First-principles data

Ge$_{2}$SeS (Pmc2$_{1}$) by r2SCAN+rVV10 => conventional cell volume 179.0 Å³, number of formula units Z 2
BaSrPdGa (R3m) by PET-MAD-S 1.6 (machine-learned potential) => conventional cell volume (hexagonal axes) 428.5 Å³, number of formula units Z 3
Sc$_{2}$CrCo$_{3}$ (R$\bar{3}$m) by HSE => conventional cell volume (hexagonal axes, 18 atoms) 240.0 Å³
Tl$_{2}$AgSeBr (Pnma) by HSE06+D3 => conventional cell volume 573.2 Å³, number of atoms in the cell 20
Al3NP2 (P3m1) by GGA-PBEsol => conventional cell volume 101.0 Å³, number of atoms in the cell 6
Te$_{2}$V$_{2}$O$_{9}$ (Fdd2) by PBE+U => conventional cell volume (104 atoms) 1464 Å³, volume per atom 14.08 Å³
NbTiPt$_{2}$S$_{8}$ (C2/m) by rVV10 => conventional cell volume (Z = 2) 475.8 Å³
Cu$_{2}$As (P4/nmm) by r²SCAN => conventional cell volume (6 atoms) 83.88 Å³
KMg$_{4}$Sb$_{3}$ (R$\bar{3}$m) by PET-MAD-S 1.6+D3(BJ) (machine-learned potential) => conventional cell volume (hexagonal axes, Z = 3) 705.4 Å³, volume per atom 29.39 Å³
CdGa2O4 (I-4) by r²SCAN => conventional cell volume 200.2 Å³, number of formula units Z 2
Ge$_{3}$Sn (P$\bar{6}$m2) by GFN1-xTB (tight binding) => conventional cell volume 210.7 Å³, number of formula units Z 2
CuMg2Nb2O8 (C2/c) by r²SCAN => conventional cell volume 572.0 Å³, number of formula units Z 4, volume per atom 11.00 Å³